Task: estimate the r²SCAN result for PtPdCo3Ni (R3m).
Answer: conventional cell volume (hexagonal axes) 222.5 Å³ and number of formula units Z 3

Q: What does r2SCAN+rVV10 give for L10 PdZn?
A: The conventional cell volume (Z = 1) is 27.48 Å³.

Q: What does GGA-PBEsol give for ordered Mg0.8Zn0.2O (C2/m)?
A: The conventional cell volume is 188.5 Å³ and the number of atoms in the cell is 20.

Task: estimate the r²SCAN result for ScF3 (P6322).
Answer: conventional cell volume 108.9 Å³ and number of formula units Z 2

Q: What does vdW-DF2 give for AlC (P6_3/mmc)?
A: The conventional cell volume (4 atoms) is 50.13 Å³.

Task: estimate the PET-OMat-S (machine-learned potential) result for Mg3PbS4 (Pm-3m).
Answer: conventional cell volume 165.9 Å³ and number of atoms in the cell 8

Task: estimate the LAK result for brownmillerite-type Sr2Co2O5 (Ima2).
Answer: conventional cell volume 496.1 Å³ and number of atoms in the cell 36

Q: What does GGA-PBE give for Zn6CN2Te (Pmn2_1)?
A: The conventional cell volume is 394.4 Å³, the number of formula units Z is 2 and the volume per atom is 19.72 Å³.

Task: estimate the r²SCAN result for ZnIn2Te2O10 (P4_2/mnm).
Answer: conventional cell volume 356.1 Å³, number of formula units Z 2 and volume per atom 11.87 Å³

Task: estimate the EAM (force field) result for B2 nickel monoaluminide.
Answer: conventional cell volume 26.65 Å³ and number of atoms in the cell 2

Q: What does PBEsol+D3(BJ) give for Cd3HgSe4 (P-43m)?
A: The conventional cell volume is 218.2 Å³ and the number of formula units Z is 1.

Task: estimate the r2SCAN+D4 result for Sr2P2O7 (C2/m).
Answer: conventional cell volume (Z = 2) 321.4 Å³ and volume per atom 14.61 Å³

Q: What does GGA-PBE give for PbCdSSe (P3m1)?
A: The conventional cell volume is 132.3 Å³ and the number of formula units Z is 1.

Task: estimate the MACE-MPA-0 (machine-learned potential) result for Cr4PtPd2Ni3 (P4mm) (remark: not the ground state).
Answer: conventional cell volume 130.6 Å³ and number of formula units Z 1

Task: estimate the PET-OMAD-S (machine-learned potential) result for AuCd2Ga (R3m).
Answer: conventional cell volume (hexagonal axes) 253.8 Å³ and number of atoms in the cell 12

Task: estimate the r2SCAN+U+rVV10 result for Bi2Ni2O5 (P2).
Answer: conventional cell volume (72 atoms) 1025 Å³ and volume per atom 14.23 Å³

Task: estimate the GAM result for InHBr (Immm).
Answer: conventional cell volume (Z = 4) 397.6 Å³

Task: estimate the r2SCAN+D3(BJ)-ATM result for BaPBiO6 (P312).
Answer: conventional cell volume 130.6 Å³, number of formula units Z 1 and volume per atom 14.51 Å³

Q: What does r2SCAN+rVV10 give for KAgBiCl5 (C2/c)?
A: The conventional cell volume (32 atoms) is 943.4 Å³.

Q: What does r²SCAN give for Nd2ZnGa (Amm2)?
A: The conventional cell volume (8 atoms) is 206.0 Å³.

Task: estimate the r²SCAN result for Y4Te5 (I4/m).
Answer: conventional cell volume (Z = 2) 576.0 Å³

Task: estimate the GGA-PBEsol result for Pb3ZrTi2O9 (P4/mmm).
Answer: conventional cell volume (15 atoms) 192.4 Å³ and volume per atom 12.83 Å³

Q: What does r²SCAN give for PtGe (platinum monogermanide) (P6_3/mmc)?
A: The conventional cell volume is 68.52 Å³ and the number of atoms in the cell is 4.

Q: What does r²SCAN give for Ca4MgRh6Sb6 (Im-3m)?
A: The conventional cell volume is 707.2 Å³, the number of atoms in the cell is 34 and the volume per atom is 20.80 Å³.

Q: What does EAM (force field) give for θ-Al2Cu (I4/mcm)?
A: The conventional cell volume (Z = 4) is 176.6 Å³.

Q: What does r2SCAN+rVV10 give for CdHg3S4 (Pm-3m)?
A: The conventional cell volume is 165.5 Å³ and the number of formula units Z is 1.

Task: estimate the PET-MAD (a learned potential that was trained on r2SCAN), at its own relaxed structure and not DFT's result for LiClO4 (lithium perchlorate) (Pnma).
Answer: conventional cell volume (Z = 4) 280.8 Å³

Q: What does PET-OMat-S (machine-learned potential) give for YTiPt (P4/nmm)?
A: The conventional cell volume is 130.7 Å³ and the number of atoms in the cell is 6.

Task: estimate the GGA-PBEsol result for Pd5InP (P4/mmm).
Answer: conventional cell volume 106.3 Å³ and number of atoms in the cell 7

Task: estimate the PBE+U result for Gd2Rh15Ga2C3 (R-3m).
Answer: conventional cell volume (hexagonal axes, Z = 3) 991.3 Å³ and volume per atom 15.02 Å³

Task: estimate the PBE+U result for Tl3Mn2F7 (I4/mmm).
Answer: conventional cell volume (24 atoms) 419.8 Å³ and volume per atom 17.49 Å³

Q: What does r²SCAN give for Rh6Zn5B (Immm)?
A: The conventional cell volume is 305.3 Å³ and the number of formula units Z is 2.